Simulation summary

SnBNSe [No. 4] by r2SCAN+rVV10 → volume of the unit cell (Z = 4) 324.5 Å³
NaZnMoO₄(OH) [No. 62] by r2SCAN+rVV10 → cell volume (Z = 4) 434.2 Å³